Calculated properties

MgAl2Se2S2 [R-3m]; r²SCAN+rVV10; bulk modulus 38 GPa
BiSb5 [Cc]; r²SCAN+rVV10 (remark: metallic, and in good metals electrons carry most of the heat); bulk over shear modulus 1.59; longitudinal sound speed 3.10 km/s; transverse sound speed 1.81 km/s; mean sound speed 2.01 km/s; Debye temperature 189 K; minimum lattice thermal conductivity 0.37 W/(m K)
Cu2CdSiS4 [Pmn21]; DFT-r2SCAN; vibrational free energy (50 K) 42 meV/atom; vibrational free energy (100 K) 38 meV/atom; vibrational free energy (200 K) 21 meV/atom; vibrational free energy (298 K) -6 meV/atom; vibrational free energy (600 K) -127 meV/atom; vibrational free energy (1000 K) -347 meV/atom
pyrargyrite Ag3SbS3 [R3c]; r²SCAN+rVV10; electron density of states mass 0.94 m_e; effective density of conduction states at 300 K 2.3e+19 per cm³; distance to the next conduction band 0.45 eV; hole mass 0.48 m_e; hole density of states mass 0.49 m_e; effective density of valence states at 300 K 8.7e+18 per cm³